First-principles data

FeZnRb₆O₅ [Cm], 57Fe Mössbauer spectrum by r2SCAN -> isomer shift against α-iron (Fe) 0.15 mm/s, quadrupole splitting (Fe) 1.76 mm/s, field gradient Vzz (Fe) 10.4 ×10²¹ V/m², field gradient's asymmetry (Fe) 0.29, spin moment in atomic sphere (Fe) 3.18 μB
AlFeMoLi [F4̄3m], 57Fe Mössbauer spectrum by r2SCAN -> isomer shift against α-iron (Fe) -0.23 mm/s, quadrupole splitting (Fe) 0.00 mm/s
FeAsP [Pmn2₁], 57Fe Mössbauer spectrum by r2SCAN -> isomer shift against α-iron (Fe) 0.14 mm/s, quadrupole splitting (Fe) 1.97 mm/s, field gradient Vzz (Fe) 10.3 ×10²¹ V/m², field gradient's asymmetry (Fe) 0.98